Calculations on ordered Sr₀.₅Ca₀.₅La₂O₄ in Amm2 with HSE06 yield a calculated smallest direct gap of 4.097 eV.
Calculations on Cu5Au6In in P2/m with r2SCAN yield a resistivity times mean free path along worst axis of 10.1 ×10⁻¹⁶ Ω m².
With HSE06, we obtain for Pb₂HgCl₄ in C2/m a calculated least direct gap of 2.32 eV, a calculated band gap with spin-orbit coupling of 2.02 eV and a calculated least direct gap with spin-orbit coupling of 2.02 eV.
With G0W0@PBE, we obtain for Li₂MoO₃(TeO₃) in P2₁/c (on the r2SCAN structure) a calculated band gap of 5.10 eV.
With r2SCAN+rVV10, we obtain for Fm-3m Al(100) on I-4 Cu2ZnSnSe4(100) a shortest distance across of 2.44 Å and an interface dipole of -0.29 eV.
With r2SCAN, we obtain for V6WCr5 in Cmmm a field gradient Vzz (W) of 3.45 ×10²¹ V/m² and a field gradient's asymmetry (W) of 0.06.
Calculations on open-framework Si (Si24) in Cmcm with r2SCAN yield a nearest neighbours (Si–Si) of 2.33 Å.
Calculations on a (112)-oriented Sr₃AlO₄F surface in I4/mcm (terminated by a half-occupied layer of Sr₄O₂, with 2 O beneath, from the bulk band edges) with HSE06 yield a surface ionization energy of 3.64 eV.
With r2SCAN+rVV10, we obtain for MnInAlSe₄ in I4̄ (at 600 K) a median free path (heat carriers) of 40 nm, a median speed (heat carriers) of 2.0 km/s and a median lifetime (heat carriers) of 17 ps.
With r2SCAN, we obtain for MnFe₂ in Cmcm (+1.2% biaxial strain in the (100) plane) a lowest optical phonon at the zone centre (negative if imaginary) of 162.2 cm⁻¹.
With r2SCAN, we obtain for Sc₂VO₄(AsO₄) in I4̄m2 an electrons per atom (filled shells, Sc 3d) of 1.1, a band centre from the valence band top (filled shells, Sc 3d) of -2.66 eV, an electrons per atom (filled shells, V 3d) of 2.9, a band centre from the valence band top (filled shells, V 3d) of -3.20 eV, an electrons per atom (filled shells, As 4s) of 0.5 and a band centre from the valence band top (filled shells, As 4s) of -8.23 eV.
With r2SCAN, we obtain for a (011̄2)-oriented K₈Na₃Tl₁₃ surface in R3̄m (terminated by a half-occupied layer of Na, with K beneath) a tensile surface stress averaged over directions of 0.2 N/m.
With r2SCAN, we obtain for BaGaTaO₅ in C2/c a strongest infrared line of 534 cm-1, a strongest infrared line's intensity of 1617 km/mol, a total infrared intensity of 9411 km/mol and a highest polar longitudinal frequency of 775 cm-1.
With r2SCAN, we obtain for a (110)-oriented Mn₂FeGe surface in F4̄3m (Mn₂FeGe-terminated, with Mn₂FeGe beneath) a work function of 4.45 eV.
Calculations on a Zn vacancy (V_Zn) in ZnGaAlO₄ in Imma with HSE06 (remark: further charges may be stable) yield a transition level below conduction band (+4/+2) of 4.49 eV.
Calculations on Co3Ta on amorphous HfO2 with r2SCAN with HSE06 band edges (remark: a learned potential made the glass; doubtful) yield a hole barrier of 3.842 eV.
With HSE06, we obtain for KCdP in P4/nmm a calculated least direct gap of 1.35 eV and a calculated band gap with spin-orbit coupling of 1.32 eV.
Calculations on n-type conduction in CaHgSn in P6₃mc with HSE06 with spin–orbit coupling yield a highest power factor over relaxation time (300 K) of 14 ×10¹⁰ W/(m K² s), a highest power factor over relaxation time (600 K) of 48 ×10¹⁰ W/(m K² s) and a highest power factor over relaxation time (900 K) of 85 ×10¹⁰ W/(m K² s).
Calculations on CdZn2STe2 in C222 (+1% biaxial strain in the (001) plane) with MACE-MPA-0 (machine-learned potential) yield a volume of 25.6 Å³ per atom.
With r2SCAN, we obtain for ceria (CeO₂) a mean linear thermal expansion (100 K) of 5.3 ppm/K, a mean linear thermal expansion (200 K) of 9.2 ppm/K, a mean linear thermal expansion (300 K) of 10.7 ppm/K, a mean linear thermal expansion (400 K) of 11.3 ppm/K, a mean linear thermal expansion (500 K) of 11.6 ppm/K and a mean linear thermal expansion (700 K) of 11.9 ppm/K. Experimentally, it has a linear thermal expansion coefficient of 13 10⁻⁶/K (approximate value).
Calculations on SnPtS₂Se₂ in P3̄m1 with r2SCAN+rVV10 yield a volume of 22.6 Å³ per atom.
With r2SCAN, we obtain for Ba₂ZnSbP in P2₁/m a band edge's slope at 300 K (valence edge at a fixed lattice) of 0.05 meV/K, a band edge's zero point shift (valence edge at a fixed lattice) of 21 meV and a band edge's shift at 300 K (valence edge at a fixed lattice) of 31 meV.
Calculations on K₂Pb₅Cl₁₂ in C2/m with r2SCAN+rVV10 yield an energy above hull of 92 meV/atom, a cohesive energy of 3.30 eV/atom, a density of 4.49 g/cm³ and a formation energy with spin-orbit coupling of -1.480 eV/atom.
With HSE06, we obtain for Zn replacing Ga (Zn_Ga) in zincblende GaSb in F4̄3m a transition level above valence band (0/-1) of 0.02 eV and a transition level below conduction band (0/-1) of 0.86 eV. Experiment gives GaSb (zincblende, F-43m) a defect level above the valence band of 0.037 eV (for Zn, acceptor, approximate) and a defect level above the valence band of 0.02 eV (for Zn, acceptor).